## Cr₂GeC MAX phase (space group P6₃/mmc, #194), double counting: fixed, bands: pbesol, kelvin: 600
PBEsol+DMFT at 600 K with a fixed double counting, paramagnetic results
E_g (DMFT, paramagnetic): 0.0 eV
DMFT mass enhancement: 1.80
coefficient of the T-linear electronic heat capacity per formula unit in DMFT: 17.4 mJ/(mol K²)
largest PM-state long-lived site magnetic moment along one axis calculated with DMFT: 0.70 μB
largest unscreened (instantaneous) local moment along one axis within DMFT: 2.10 μB
expt.: Cr2GeC (Cr2AlC type, P63/mmc): band gap 0 eV (a metal, no gap), Sommerfeld coefficient 26.12 mJ/(mol K²) (specific heat)